First-principles data

compound & symmetry & case & theory & result \\
\hline
CoNi$_3$Pt$_4$ & No. 139 & at a pressure of 3 GPa & TPSS & density of states within about 0.2 eV of the Fermi level 1.210 states/eV per atom; spin polarisation near the Fermi level -59.43 %; largest spin moment on one atom 1.926 μB \\
AlGeLaPt & No. 63 & uniaxial strain ε = -1% along [010] & PBEsol & density of states within about 0.2 eV of the Fermi level 0.626 states/eV per atom; energy relative to the unstrained cell 0.603 meV/atom; uniaxial stress, positive in tension -0.937 GPa \\
InV$_2$ & No. 139 & (100) surface plane, film thickness 4.7 Å & HSE06 & density of states within about 0.2 eV of the Fermi level 0.508 states/eV per atom \\
Li2CdSn & F-43m & - & PBEsol & density of states within about 0.2 eV of the Fermi level 0.101 states/eV per atom; shear modulus (Hill average) 22.93 GPa; Young's modulus (Hill average) 58.62 GPa; elastic constant C11 54.86 GPa; elastic constant C12 38.65 GPa; elastic constant C44 44.50 GPa \\
Hf$_3$Sn & No. 223 & keeping the Nb$_3$Sn lattice & r2SCAN & density of states within about 0.2 eV of the Fermi level 0.984 states/eV per atom; shear modulus (Hill average) 70.72 GPa; Young's modulus (Hill average) 189.8 GPa; elastic constant C11 371.7 GPa; elastic constant C12 114.4 GPa; elastic constant C44 46.28 GPa \\
ErFe2B2 & I4/mmm & - & TM & density of states within about 0.2 eV of the Fermi level 1.583 states/eV per atom; spin polarisation near the Fermi level -78.03 %; largest spin moment on one atom 2.686 μB \\
GeHf$_3$Si$_3$Zr & No. 6 & - & r2SCAN & density of states within about 0.2 eV of the Fermi level 0.257 states/eV per atom \\
ordered Hf$_{1.5}$Ti$_{0.5}$Ni$_3$ & No. 38 & - & r2SCAN & density of states within about 0.2 eV of the Fermi level 0.563 states/eV per atom \\
Cu$_2$HgPbS$_4$ & No. 121 & at a pressure of 1 GPa & WC & density of states within about 0.2 eV of the Fermi level 0.256 states/eV per atom \\
AuCu$_3$N & No. 221 & - & PBEsol & density of states within about 0.2 eV of the Fermi level 0.452 states/eV per atom; shear modulus (Hill average) 52.75 GPa; Young's modulus (Hill average) 144.0 GPa; elastic constant C11 257.8 GPa; elastic constant C12 136.9 GPa; elastic constant C44 48.17 GPa \\
AlCoGe & No. 129 & - & PBEsol & density of states within about 0.2 eV of the Fermi level 0.464 states/eV per atom; spin polarisation near the Fermi level 23.98 %; largest spin moment on one atom 0.404 μB; magnetocrystalline anisotropy (positive for an easy axis) 0.012 meV/atom; magnetocrystalline anisotropy per volume (positive for an easy axis) 0.134 MJ/m³; orbital moment of the most magnetic element 0.020 μB \\
Ti4IrNi3 & R-3m & +1.6% biaxial strain in the (0001) plane & HSE06 & density of states within about 0.2 eV of the Fermi level 0.834 states/eV per atom; energy relative to the unstrained cell 4.714 meV/atom; mean in-plane stress, positive in tension 2.889 GPa \\